Computed values

[r2SCAN] AgAl3(BO3)4 (R32): volume of the unit cell (hexagonal axes) = 535.8 Å³, number of atoms in the cell = 60
[PBE] rock-salt GeSe (Fm-3m): volume of the unit cell (Z = 4) = 181.5 Å³
[r2SCAN] Ca3La2N4 (Cm): volume of the unit cell (18 atoms) = 347.4 Å³
[Stillinger-Weber (force field)] CdHg2Zn3Se6 (Cm): volume of the unit cell (Z = 2) = 605.0 Å³
[PBE] K2CdCoP2 (Cmce): volume of the unit cell (Z = 8) = 1147 Å³
[PBE] HfNbMo2Co4Si4 (Pm): volume of the unit cell (Z = 1) = 158.7 Å³
[PET-OMAD-S (machine-learned potential)] Hg4Se3S (P-43m): volume of the unit cell = 223.4 Å³, number of formula units Z = 1
[r2SCAN] Ti3WSi4 (Pm): volume of the unit cell = 115.8 Å³, number of formula units Z = 1, volume per atom = 14.47 Å³
[PET-OMat-S+D3(BJ) (machine-learned potential)] Hf3SeS4Te (P1): volume of the unit cell (Z = 1) = 213.3 Å³
[r2SCAN] SrLa2Fe6Si6 (I4/mmm): volume of the unit cell = 519.6 Å³, number of atoms in the cell = 30
[PBEsol] NbAs (I41md): volume of the unit cell = 137.2 Å³, number of formula units Z = 4, volume per atom = 17.15 Å³
[PET-OMat-S (machine-learned potential)] jacutingaite (Pt2HgSe3): volume of the unit cell = 266.5 Å³, number of atoms in the cell = 12
[PBEsol] SrPbTi2O6 (I-42m): volume of the unit cell = 238.7 Å³, number of atoms in the cell = 20, volume per atom = 11.93 Å³
[BEEF-vdW] Pd4CuAu (C2/m): volume of the unit cell = 188.9 Å³, number of formula units Z = 2, volume per atom = 15.74 Å³
[r2SCAN] Co2AlO4 (Imma): volume of the unit cell (Z = 4) = 262.9 Å³
[r2SCAN+rVV10] MnFeSe2 (P-4m2) (remark: doubtful): volume of the unit cell = 74.15 Å³, number of formula units Z = 1
[r2SCAN] TlAgS (Pbca): volume of the unit cell = 582.0 Å³, number of formula units Z = 8, volume per atom = 24.25 Å³
[r2SCAN] zinc-blende ZnS: volume of the unit cell = 156.6 Å³, number of formula units Z = 4, volume per atom = 19.57 Å³
[PET-OMat-S (machine-learned potential)] LaZrP2 (R-3m): volume of the unit cell (hexagonal axes, 12 atoms) = 268.0 Å³, volume per atom = 22.33 Å³
[r2SCAN] SnSi9 (I-4): volume of the unit cell = 426.0 Å³, number of formula units Z = 2, volume per atom = 21.30 Å³
[r2SCAN] SrRuIrSi2 (I-4m2): volume of the unit cell = 180.7 Å³, number of atoms in the cell = 10, volume per atom = 18.07 Å³
[r2SCAN+rVV10] Cs2Zn(SeO3)2 (R-3m): volume of the unit cell (hexagonal axes, Z = 3) = 563.6 Å³
[r2SCAN+rVV10] NiH3IO6·6H2O (Pc): volume of the unit cell = 454.7 Å³, number of atoms in the cell = 58
[rev-vdW-DF2] tetradymite-type Bi2Te2Se (R-3m): volume of the unit cell (hexagonal axes, Z = 3) = 508.7 Å³
[PBEsol] SrScInSnO6 (R3): volume of the unit cell (hexagonal axes, Z = 3) = 395.3 Å³
[SevenNet-l3i5 (machine-learned potential)] SrMgO2 (Pnma): volume of the unit cell (Z = 4) = 218.9 Å³, volume per atom = 13.68 Å³
[PBE] AgBi2 (P6/mmm): volume of the unit cell (Z = 1) = 86.25 Å³, volume per atom = 28.75 Å³
[r2SCAN] Mo6RhPt (P4/mmm): volume of the unit cell (Z = 1) = 122.4 Å³, volume per atom = 15.30 Å³
[r2SCAN] Lu7Y8ScO16(O2)8 (Cm): volume of the unit cell (Z = 2) = 1190 Å³
[EAM (force field)] Al3Au (Pm-3m): volume of the unit cell (Z = 1) = 67.28 Å³
[r2SCAN] NaLi4Pt2Bi2 (P3m1): volume of the unit cell (9 atoms) = 161.8 Å³, volume per atom = 17.98 Å³
[LDA] W2Si (P-31m): volume of the unit cell (9 atoms) = 155.2 Å³